First-principles data

wurtzite beryllium oxide (P6₃mc); r2SCAN; hole mass (in the ab plane) 2.7 m_e; hole mass (along c) 1.1 m_e
Na3UI2Cl6 (C2/m); r²SCAN+U; hole mass (at 13° from the normal to the bc plane) 11 m_e; hole mass (along b) 20 m_e; hole mass (at 13° from c) 40 m_e
C₅H₉N₂NaO₆ (P1̄); r²SCAN+rVV10; hole mass (along b) 2.6 m_e; hole mass (at 10° from the normal to the ab plane) 42 m_e
Na₃IO₄ (Pmn2₁); r2SCAN; hole mass (along c) 4.1 m_e; hole mass (along b) 4.5 m_e
CrMgF₆ (R3̄); r²SCAN+U; hole mass (in the ab plane) 9.2 m_e; hole mass (along c) 21 m_e
RbCsAs₂S₄ (C2); r²SCAN+rVV10; hole mass (along c) 1.9 m_e; hole mass (normal to the bc plane) 11 m_e; hole mass (along b) 32 m_e
PaBiS₄ (P2/m); r²SCAN+rVV10; hole mass (at 6° from the normal to the ab plane) 0.34 m_e; hole mass (along b) 3.7 m_e; hole mass (at 6° from a) 4.3 m_e
NpAgRbTe₃ (Cmcm); r²SCAN+rVV10; hole mass (along a) 0.71 m_e; hole mass (along c) 2.8 m_e; hole mass (along b) 38 m_e
FeCs₄SbCl₁₂ (P4/mmm); r²SCAN+U+rVV10; hole mass (in the ab plane) 1.9 m_e
Ca₃TeS₂ (Immm); r²SCAN+rVV10; hole mass (along a) 0.22 m_e; hole mass (along c) 1.1 m_e; hole mass (along b) 1.3 m_e
InScZnF₆ (P312); r2SCAN; hole mass (in the ab plane) 2.4 m_e; hole mass (along c) 1.9 m_e
SnMg₂S₄ (P4₁22); r2SCAN; hole mass (in the ab plane) 1.6 m_e; hole mass (along c) 1.5 m_e
C₂₄H₁₄N₂ (P2₁); r²SCAN+rVV10; hole mass (at 14° from [101]) 11 m_e; hole mass (along b) 12 m_e; hole mass (at 9° from [10−1]) 24 m_e
CuRbH₂F₈ (C2/m); r2SCAN; hole mass (along b) 2.9 m_e; hole mass (at 4° from c) 20 m_e
N2TeS2 (C2/m); r²SCAN+rVV10; hole mass (along b) 0.70 m_e; hole mass (along a) 0.71 m_e
ScYBa₃S₆ (R3̄c); r²SCAN+rVV10; hole mass (in the ab plane) 2.6 m_e; hole mass (along c) 2.8 m_e
CuBi₂AgO₂Se₂ (P4̄m2); r2SCAN; hole mass (in the ab plane) 0.58 m_e; hole mass (along c) 1.4 m_e
In₅Se₅Cl (P2₁/m); r²SCAN+rVV10; hole mass (along b) 0.52 m_e; hole mass (at 25° from [10−1]) 1.3 m_e; hole mass (at 3° from [101]) 1.8 m_e
C₆H₁₀N₁₈O₂ (P1̄); r²SCAN+rVV10; hole mass (at 11° from [01−1]) 9.9 m_e
SrLi₂SiSe₄ (I4̄2m); r2SCAN; hole mass (in the ab plane) 0.61 m_e; hole mass (along c) 1.1 m_e
AgGa2VO6 (C2/c); r2SCAN; hole mass (at 14° from the normal to the ab plane) 6.5 m_e; hole mass (at 14° from a) 13 m_e; hole mass (along b) 32 m_e
CdBeTe2 (Pmc21); r²SCAN+rVV10; hole mass (along a) 0.20 m_e; hole mass (along c) 1.3 m_e; hole mass (along b) 1.4 m_e
Cs₂NaMnC₆N₆ (P2₁/c); r2SCAN; hole mass (at 16° from c) 9.3 m_e; hole mass (along b) 12 m_e; hole mass (at 16° from the normal to the bc plane) 22 m_e
CuCaRbH₄ (P2₁/m); r2SCAN; hole mass (normal to the ab plane) 1.7 m_e; hole mass (along b) 3.0 m_e; hole mass (along a) 4.5 m_e
ScLiNa₂F₆ (P2₁/c); r2SCAN; hole mass (at 13° from the normal to the ab plane) 7.4 m_e; hole mass (along b) 18 m_e; hole mass (at 13° from a) 26 m_e
Zn₂MnAs₂O₈ (P1̄); r²SCAN+U; hole mass (at 13° from the normal to the bc plane) 9.1 m_e; hole mass (at 19° from b) 16 m_e; hole mass (at 16° from [01−1]) 30 m_e
C₁₃H₁₀CdCl₂N₆ (P1̄); r²SCAN+rVV10; hole mass (at 11° from [101]) 5.6 m_e; hole mass (at 15° from [11−1]) 24 m_e; hole mass (at 11° from [1−1−1]) 37 m_e
Na2TlSbBr6 (R3); r²SCAN+rVV10; hole mass (in the ab plane) 0.88 m_e; hole mass (along c) 0.89 m_e
Li3AlSiO5 (Pna21); r2SCAN; hole mass (along c) 4.6 m_e; hole mass (along a) 6.7 m_e; hole mass (along b) 33 m_e
FeBa₂O₄ (Pnma); r²SCAN+U; hole mass (along b) 22 m_e; hole mass (along a) 38 m_e; hole mass (along c) 46 m_e
CaKSbI₆ (P312); r²SCAN+rVV10; hole mass (in the ab plane) 5.7 m_e; hole mass (along c) 2.3 m_e
InLaCs₂Br₆ (P2₁/c); r²SCAN+rVV10; hole mass (at 6° from the normal to the ab plane) 0.87 m_e; hole mass (at 6° from a) 1.1 m_e; hole mass (along b) 1.3 m_e